Calculated properties

| Crystal | Symmetry | Case | Theory | Calculated bandgap energy [eV] |
|---|---|---|---|---|
| CuAsN2 | I-42d | on the lattice of CuPN2 | HSE | 2.54 |